At the PBE level, CoCs2S2 (Ibam) shows a unit cell volume of 649.8 Å³ and a number of formula units Z of 4.
At the PBE level, ErNi4B4 (P42/n) shows a volume of the unit cell of 187.4 Å³ and a number of formula units Z of 2.
According to r2SCAN, La2Pd4Zn5 (Fmmm) has a volume of the conventional unit cell (Z = 4) of 832.9 Å³.
According to r2SCAN, CuPtS2 (Pmna) has a unit cell volume of 146.2 Å³ and a number of formula units Z of 2.
At the rev-vdW-DF2 level, Pd7Al (Fm-3m) shows a unit-cell volume (Z = 4) of 478.5 Å³.
According to SevenNet-0 (machine-learned potential), In6ZnSiN8 (P3m1) has a cell volume of 235.0 Å³ and a number of formula units Z of 1.
According to PBEsol, wurtzite InN (P63mc) has a unit-cell volume (Z = 2) of 61.60 Å³.
At the PBEsol level, Mo5CuAl4 (P4/mmm) shows a volume of the unit cell of 146.7 Å³ and a number of formula units Z of 1.
According to r2SCAN, Ti2CSe2 (P-3m1) has a cell volume V (Z = 1) of 85.65 Å³ and a volume per atom of 17.13 Å³.
According to r2SCAN, AlGaTc2Si2 (P4mm) has a conventional cell volume of 80.40 Å³ and a number of formula units Z of 1.
According to PBEsol, orthorhombic CaCl2 (Pnnm) has a unit cell volume of 163.7 Å³ and a number of formula units Z of 2.
At the HSE06 level, AlCuBe2Te4 (I-42m) shows a unit cell volume of 398.5 Å³, a number of atoms in the cell of 16 and a volume per atom of 24.91 Å³.
According to r2SCAN, InPd3Ca3 (Cmcm) has a unit cell volume of 651.3 Å³ and a number of atoms in the cell of 28.
According to MACE-MPA-0 (machine-learned potential), Ni2Pt3Fe2 (R3m) has a volume of the unit cell (hexagonal axes) of 286.2 Å³ and a number of formula units Z of 3.
At the r2SCAN+U level, olivine-type FeLiAsO4 shows a cell volume V of 313.6 Å³ and a number of atoms in the cell of 28.
At the r2SCAN level, Al2NiY4La2 (Immm) shows a volume of the unit cell (Z = 4) of 1006 Å³.